First-principles data

monoclinic CaMg(AsO4)F (space group C2/c) by r2SCAN shifted to the HSE06 gap → refractive index n at 589 nm for polarisation normal to (100) 1.66, refractive index at 589 nm for light polarized along c 1.69, refractive index for 589 nm light polarised parallel to the b-axis 1.70; vs lab value: refractive index 1.66 (tilasite, single crystal, at 589 nm, single listed index)
α-LiFeO2-type LiInO2 by r2SCAN shifted to the HSE06 gap → n(E ⊥ c) at 589 nm 1.95, refractive index at 589 nm for light polarized along c 1.98
triclinic Hg2(H4TeO6)(H6TeO6)·2H2O (space group P-1) by r2SCAN+rVV10 shifted to the HSE06 gap → n(589 nm) at 46° from the a axis 1.72, real part of the refractive index at 589 nm with the electric field 45° off the b axis 1.75, n(589 nm) at 51° from the a axis 1.91
defect chalcopyrite CdIn2Te4 (space group I-4) by r2SCAN+rVV10 shifted to the HSE06 gap → n(E ⊥ c) at 589 nm 3.42, refractive index at 589 nm for light polarized along c 3.44
HgAtF (space group P-1) by r2SCAN shifted to the HSE06 gap+SOC → refractive index for 589 nm light polarised parallel to the b-axis 1.99, principal refractive index at 589 nm (axis inclined 33° to c) 2.55, n(589 nm) at 41° from the a axis 3.13
trigonal potassium lead indium bromide KPbInBr6 (space group P-31c) by r2SCAN+rVV10 shifted to the HSE06 gap → n(E ⊥ c) at 589 nm 2.00, refractive index at 589 nm for light polarized along c 1.95
Hg2Zn2O2(SeO4)2·H2O (space group Pbcm) by r2SCAN shifted to the HSE06 gap → refractive index na at 589 nm 1.94, refractive index for 589 nm light polarised parallel to the b-axis 1.93, refractive index at 589 nm for light polarized along c 1.86
monoclinic LiRh(SO4)2 (space group C2/m) by r2SCAN shifted to the HSE06 gap → principal refractive index at 589 nm (axis inclined 37° to c) 1.85, n(589 nm) at 39° from the a axis 1.90, refractive index for 589 nm light polarised parallel to the b-axis 1.90
monoclinic gallium protactinium chloride Ga2PaCl8 (space group C2/m) by r2SCAN+rVV10 shifted to the HSE06 gap → refractive index for 589 nm light polarised parallel to the b-axis 1.75, principal refractive index at 589 nm (axis inclined 21° to c) 1.85, n(589 nm) at 14° from the a axis 1.87
monoclinic C4H10Cl4NbS2 (space group P21) by r2SCAN+rVV10 shifted to the HSE06 gap → refractive index for 589 nm light polarised parallel to the b-axis 1.75, principal refractive index at 589 nm (axis inclined 19° to c) 1.80, n(589 nm) at 44° from the a axis 1.87
tetragonal K2AtF (space group P4/nmm) by r2SCAN+rVV10 shifted to the HSE06 gap → n(E ⊥ c) at 589 nm 1.76, refractive index at 589 nm for light polarized along c 1.74
Te3SeO8 (space group P-1) by r2SCAN+rVV10 shifted to the HSE06 gap → n(589 nm) at 22° from the a axis 2.22, principal refractive index at 589 nm (axis inclined 35° to c) 2.25, real part of the refractive index at 589 nm with the electric field 48° off the b axis 2.29